Simulation summary

Pd2In2O7 (Fd-3m); r2SCAN; heat capacity at constant volume (50 K) 26 J/(mol K); heat capacity at constant volume (100 K) 76 J/(mol K); heat capacity at constant volume (200 K) 156 J/(mol K); heat capacity at constant volume (298 K) 202 J/(mol K); heat capacity at constant volume (600 K) 252 J/(mol K); heat capacity at constant volume (1000 K) 266 J/(mol K)
HfP2O6F2 (P-3m1); r²SCAN+rVV10; heat capacity at constant volume (50 K) 38 J/(mol K); heat capacity at constant volume (100 K) 85 J/(mol K); heat capacity at constant volume (200 K) 145 J/(mol K); heat capacity at constant volume (298 K) 182 J/(mol K); heat capacity at constant volume (600 K) 235 J/(mol K); heat capacity at constant volume (1000 K) 258 J/(mol K)
Pt5MgAs (P4/mmm, no. 123); r2SCAN; heat capacity at constant volume (50 K) 65.1 J/(mol K); heat capacity at constant volume (100 K) 121.8 J/(mol K); heat capacity at constant volume (200 K) 157.5 J/(mol K); heat capacity at constant volume (298 K) 166.6 J/(mol K); heat capacity at constant volume (600 K) 172.2 J/(mol K); heat capacity at constant volume (1000 K) 173.6 J/(mol K)
GaNaGe2O6 clinopyroxene; r2SCAN; heat capacity at constant volume (50 K) 25 J/(mol K); heat capacity at constant volume (100 K) 77 J/(mol K); heat capacity at constant volume (200 K) 147 J/(mol K); heat capacity at constant volume (298 K) 184 J/(mol K); heat capacity at constant volume (600 K) 227 J/(mol K); heat capacity at constant volume (1000 K) 241 J/(mol K)
Sn3GeS4 (Pm); r²SCAN+rVV10; heat capacity at constant volume (50 K) 72.0 J/(mol K); heat capacity at constant volume (100 K) 131.2 J/(mol K); heat capacity at constant volume (200 K) 176.0 J/(mol K); heat capacity at constant volume (298 K) 188.0 J/(mol K); heat capacity at constant volume (600 K) 196.8 J/(mol K); heat capacity at constant volume (1000 K) 198.4 J/(mol K)
anti-ThCr2Si2-type BiGd2O2; r2SCAN; heat capacity at constant volume (50 K) 40.5 J/(mol K); heat capacity at constant volume (100 K) 66.5 J/(mol K); heat capacity at constant volume (200 K) 95.0 J/(mol K); heat capacity at constant volume (298 K) 108.5 J/(mol K); heat capacity at constant volume (600 K) 120.0 J/(mol K); heat capacity at constant volume (1000 K) 123.0 J/(mol K)
Sn2Ta (Fddd, no. 70); r2SCAN; heat capacity at constant volume (50 K) 33.9 J/(mol K); heat capacity at constant volume (100 K) 58.5 J/(mol K); heat capacity at constant volume (200 K) 69.9 J/(mol K); heat capacity at constant volume (298 K) 72.6 J/(mol K); heat capacity at constant volume (600 K) 74.4 J/(mol K); heat capacity at constant volume (1000 K) 74.7 J/(mol K)
K2Mn(SO4)2·2H2O (P-1); r²SCAN+U; heat capacity at constant volume (50 K) 70 J/(mol K); heat capacity at constant volume (100 K) 150 J/(mol K); heat capacity at constant volume (200 K) 236 J/(mol K); heat capacity at constant volume (298 K) 291 J/(mol K); heat capacity at constant volume (600 K) 376 J/(mol K); heat capacity at constant volume (1000 K) 418 J/(mol K)
IrLu6O12 (R-3, no. 148); r2SCAN; heat capacity at constant volume (50 K) 74 J/(mol K); heat capacity at constant volume (100 K) 169 J/(mol K); heat capacity at constant volume (200 K) 304 J/(mol K); heat capacity at constant volume (298 K) 374 J/(mol K); heat capacity at constant volume (600 K) 445 J/(mol K); heat capacity at constant volume (1000 K) 462 J/(mol K)
VSr2N3 (C2/c, no. 15); r2SCAN; heat capacity at constant volume (50 K) 25.8 J/(mol K); heat capacity at constant volume (100 K) 60.0 J/(mol K); heat capacity at constant volume (200 K) 97.8 J/(mol K); heat capacity at constant volume (298 K) 117.0 J/(mol K); heat capacity at constant volume (600 K) 138.6 J/(mol K); heat capacity at constant volume (1000 K) 145.2 J/(mol K)
BaSrMgAs2 (Cmc21); r²SCAN+rVV10; heat capacity at constant volume (50 K) 48.0 J/(mol K); heat capacity at constant volume (100 K) 89.5 J/(mol K); heat capacity at constant volume (200 K) 113.5 J/(mol K); heat capacity at constant volume (298 K) 119.5 J/(mol K); heat capacity at constant volume (600 K) 123.5 J/(mol K); heat capacity at constant volume (1000 K) 124.0 J/(mol K)
Cs2Sn2O3 (Pnma); r²SCAN+rVV10; heat capacity at constant volume (50 K) 68.6 J/(mol K); heat capacity at constant volume (100 K) 103.6 J/(mol K); heat capacity at constant volume (200 K) 137.2 J/(mol K); heat capacity at constant volume (298 K) 153.3 J/(mol K); heat capacity at constant volume (600 K) 168.0 J/(mol K); heat capacity at constant volume (1000 K) 172.2 J/(mol K)
trivanadium tetrasulfide (V3S4) (P63/m, no. 176); r2SCAN; heat capacity at constant volume (50 K) 22.4 J/(mol K); heat capacity at constant volume (100 K) 72.1 J/(mol K); heat capacity at constant volume (200 K) 132.3 J/(mol K); heat capacity at constant volume (298 K) 153.3 J/(mol K); heat capacity at constant volume (600 K) 168.7 J/(mol K); heat capacity at constant volume (1000 K) 172.2 J/(mol K)
BaScSe2F (P4/mmm); r2SCAN; heat capacity at constant volume (50 K) 45.0 J/(mol K); heat capacity at constant volume (100 K) 83.5 J/(mol K); heat capacity at constant volume (200 K) 109.5 J/(mol K); heat capacity at constant volume (298 K) 117.0 J/(mol K); heat capacity at constant volume (600 K) 122.5 J/(mol K); heat capacity at constant volume (1000 K) 124.0 J/(mol K)
Cd2Nb2O7 (Ima2); r2SCAN; heat capacity at constant volume (50 K) 54 J/(mol K); heat capacity at constant volume (100 K) 111 J/(mol K); heat capacity at constant volume (200 K) 184 J/(mol K); heat capacity at constant volume (298 K) 220 J/(mol K); heat capacity at constant volume (600 K) 257 J/(mol K); heat capacity at constant volume (1000 K) 267 J/(mol K)
Al4Ga2O9 (P-3c1, no. 165); r2SCAN; heat capacity at constant volume (50 K) 10 J/(mol K); heat capacity at constant volume (100 K) 57 J/(mol K); heat capacity at constant volume (200 K) 172 J/(mol K); heat capacity at constant volume (298 K) 249 J/(mol K); heat capacity at constant volume (600 K) 334 J/(mol K); heat capacity at constant volume (1000 K) 358 J/(mol K)